1. ordered Ta$_3$W$_{0.5}$Mo$_{0.5}$ in I4/mmm, (110)-plane biaxial strain: +1%, cell clamped out of plane: EAM (force field) strain-induced change in total energy 4.847 meV per atom, avg. in-plane stress (+ = tension) 4.391 GPa
2. Co$_2$N$_2$U in R$\bar{3}$m: r²SCAN highest magnetic moment on any atom 2.04 Bohr magnetons, net magnetization 0.78 T, magnitude of the spin polarization at the Fermi level 6 %, energy change from FM to the most stable non-FM ordering 15 meV per magnetic atom
3. Nb$_5$Sc in Cmmm: PET-MAD-S 1.6 (machine-learned potential) (remark: without LO-TO splitting) highest-frequency Γ mode without LO–TO splitting 224 1/cm
4. amorphous silicon aluminum boron oxynitride (Al/(Si+Al+B) = 0.16, B/(Si+Al+B) = 0.09, N/(N+O) = 0.55): r²SCAN+rVV10 (remark: a learned potential made the glass) mass density ρ$_m$ 2.732 g/cc, Young's modulus 162.211 GPa, ⟨CN_cation⟩ 3.947, average bond distance 1.707 Å, ΔE$_f$ -1.827 eV per atom